DFT results

According to r2SCAN meta-GGA, Ba2Ag(BO3)2 (C2/m) (temperature: 600 K) has a median free path (heat carriers) of 7.8 nm, a median speed (heat carriers) of 2.2 km/s and a median lifetime (heat carriers) of 3.4 ps. At the r2SCAN+rVV10 level, Cs3Rb2NaAs2 (P3m1) shows a field gradient Vzz (Na) of -1.35 ×10²¹ V/m², a field gradient's asymmetry (Na) of 0.00, a quadrupole coupling size (Na) of 3.39 MHz and a highest NQR line (Na) of 1.69 MHz. At the PBEsol+DMFT level, LaNiAl (C2/m) shows a largest lasting moment of a d shell in the paramagnet of 0.034 μB, a largest instantaneous moment of a d shell of 0.990 μB and a mass enhancement of the quasiparticles of 1.091. At the r2SCAN+U level, Ni2InSbO6 (R3) shows a shear modulus of 83.6 GPa, a Young's modulus of 218 GPa, a Poisson ratio of 0.30, a density of 6.73 g/cm³, a hydrostatic bulk modulus of 185 GPa and a universal anisotropy index of 0.03. At the MACE-MPA-0+D3(BJ) (machine-learned potential) level, LaHfNO2 (Pmma) shows a volume of 13.9 Å³/atom. At the r2SCAN meta-GGA level, Ca3SiAs4 (Pnma) shows an energy above hull of 90 meV/atom, a cohesive energy of 3.75 eV/atom and a density of 3.85 g/cm³. At the r2SCAN meta-GGA level, Y2CuAuO4 (P-6m2) (remark: signs depend on the cell's orientation) shows an ions' part of the Pockels coefficient (r22) of -0.03 pm/V. At the r2SCAN meta-GGA level, TaPd4In (C2/m) shows a permittivity at 633 nm (ε1) of 1.9 and a permittivity at 633 nm (ε2) of 22. At the r2SCAN+rVV10 level, C7H5ClN2O (P2_1/c) shows an electrons per atom (filled shells, N 2p) of 3.9, a band centre from the valence band top (filled shells, N 2p) of -5.40 eV, an electrons per atom (filled shells, Cl 3p) of 5.1 and a band centre from the valence band top (filled shells, Cl 3p) of -3.85 eV. According to r2SCAN meta-GGA, V4W4Cr (I4/mmm) has a shear modulus of 71.5 GPa, a Young's modulus of 196 GPa, a Poisson ratio of 0.37, a density of 12.9 g/cm³, a hydrostatic bulk modulus of 257 GPa and a universal anisotropy index of 0.78. According to r2SCAN+U, Y2CoPdO6 (P21/c) (at 600 K) has a lattice thermal conductivity of 2.9 W/(m K), an isotopically pure lattice thermal conductivity of 2.9 W/(m K), a lattice thermal conductivity in 100 nm grains of 2.5 W/(m K), a lattice thermal diffusivity of 0.86 mm²/s, an isochoric heat capacity of 3.40 MJ/(m³ K) and a heat capacity weighted anharmonic linewidth percent of frequency of 4.3. According to r2SCAN+rVV10 with HSE06 band edges, F-43m AlSb(110) on R-3m KErTe2(10-14) (remark: 4f levels left out) has a valence offset (film less substrate) of 0.47 eV and a conduction offset (film less substrate) of 0.38 eV. At the r2SCAN meta-GGA level, Ra2AsI (R-3m) (-3% uniaxial strain along [11-20]) shows a static dielectric constant of 11.8. At the r2SCAN meta-GGA level, SrN2 (I4/mmm) shows a formation energy of -0.66 eV/atom. At the SevenNet-l3i5 (machine-learned potential) level, Fe2Cu3Ge (P63/mmc) shows a formation energy of 0.12 eV/atom. At the DFT (PBEsol) level, TaCo4Cu (F-43m) (+1.5% biaxial strain in the (001) plane) shows an energy relative to the unstrained cell of 5.657 meV/atom and a mean in-plane stress, positive in tension of 5.178 GPa.